Q: What does MACE-MPA-0 (machine-learned potential) give for Pb2ZrTiO6 (space group P4mm)?
A: The cell volume V is 146.8 Å³, the number of atoms in the cell is 10 and the volume per atom is 14.68 Å³.